EuMgPb2 [P4/mmm, no. 123]; r2SCAN; electronic density of states N(E_F) with SO coupling: 0.61 per eV per atom
BiGaAsO6 [P-31c, no. 163]; r2SCAN; electronic density of states N(E_F) with SO coupling: 0.22 per eV per atom
AuSc4Se2S [P2/m, no. 10]; r2SCAN; electronic density of states N(E_F) with SO coupling: 0.55 per eV per atom
NiVTe2 [Pmna, no. 53]; r2SCAN+rVV10; electronic density of states N(E_F) with SO coupling: 0.22 per eV per atom
La4YSn3 [I4/mcm, no. 140]; r2SCAN; electronic density of states N(E_F) with SO coupling: 0.83 per eV per atom
TaNbAu2 [Pmma, no. 51]; r2SCAN; electronic density of states N(E_F) with SO coupling: 0.65 per eV per atom
RhPtZn2 [Fm-3m, no. 225]; r2SCAN; electronic density of states N(E_F) with SO coupling: 0.30 per eV per atom; spin-orbit-corrected cohesive energy E_coh: 3.90 eV atom⁻¹
TiPt5Zn4 [P4/mmm, no. 123]; r2SCAN; electronic density of states N(E_F) with SO coupling: 0.34 per eV per atom; spin-orbit-corrected cohesive energy E_coh: 4.31 eV atom⁻¹
Pd5Pt2Ga3 [C2/m, no. 12]; r2SCAN; electronic density of states N(E_F) with SO coupling: 0.29 per eV per atom
K2Pu3O6 [C2/m, no. 12]; r2SCAN; electronic density of states N(E_F) with SO coupling: 0.49 per eV per atom
HfNbSn [I4/mmm, no. 139]; r2SCAN; electronic density of states N(E_F) with SO coupling: 0.42 per eV per atom
La6Ir2AsSe3 [C2/m, no. 12]; r2SCAN+rVV10; electronic density of states N(E_F) with SO coupling: 0.41 per eV per atom
Ta3Nb4Mn [P4/mmm, no. 123]; r2SCAN; electronic density of states N(E_F) with SO coupling: 1.20 per eV per atom; spin-orbit-corrected cohesive energy E_coh: 6.37 eV atom⁻¹
Pd4Pt3Cu2 [C2/m, no. 12]; r2SCAN; electronic density of states N(E_F) with SO coupling: 1.25 per eV per atom
Zr3PdSb7 [Pnma, no. 62]; r2SCAN; electronic density of states N(E_F) with SO coupling: 0.29 per eV per atom
MgTaPd4 [C2/m]; r2SCAN; electronic density of states N(E_F) with SO coupling: 0.49 per eV per atom
Pt2Au3 [R-3m, no. 166]; r2SCAN; electronic density of states N(E_F) with SO coupling: 0.46 per eV per atom
Y2NbIr3 [P63/mmc, no. 194]; r2SCAN; electronic density of states N(E_F) with SO coupling: 0.69 per eV per atom; spin-orbit-corrected cohesive energy E_coh: 6.48 eV atom⁻¹
ScAuIn [P63/mmc, no. 194]; r2SCAN; electronic density of states N(E_F) with SO coupling: 0.45 per eV per atom
Ta4RuRh5 [P-1]; r2SCAN; electronic density of states N(E_F) with SO coupling: 0.71 per eV per atom; spin-orbit-corrected cohesive energy E_coh: 6.77 eV atom⁻¹
Fr2AgAmI6 [Fm-3m]; r2SCAN+rVV10; electronic density of states N(E_F) with SO coupling: 0.59 per eV per atom
Sc3HfC2Se2 [P3m1, no. 156]; r2SCAN; electronic density of states N(E_F) with SO coupling: 0.30 per eV per atom
La2Pd3AuGa4 [P-4m2, no. 115]; r2SCAN; electronic density of states N(E_F) with SO coupling: 0.63 per eV per atom
Hf2TiNi3PdAs4 [Pm, no. 6]; r2SCAN; electronic density of states N(E_F) with SO coupling: 0.17 per eV per atom